Simulation summary

Na17Li3H2(CH3)2(CN2)8 (P1) / hybrid DFT (HSE06) / calculated energy band gap 4.93 eV
Ba2ScGeO6 (Fm-3m) / hybrid DFT (HSE06) / maximum absolute local magnetic moment on O (atomic-sphere integration) 0.17 μ_B
Co2MnGa (P4/mmm), started as P4/mmm (form 2) / DFT (r2SCAN) / theoretical density 8.737 g/cc / mean nearest-neighbor separation 2.465 Å / lattice parameter a 3.992 Å / cell length c 2.892 Å / shortest interatomic distance involving Co 2.465 Å
Cd4Be3Si3O12Te (P-43n) / DFT (r2SCAN) / r2SCAN band gap without spin-orbit coupling 3.47 eV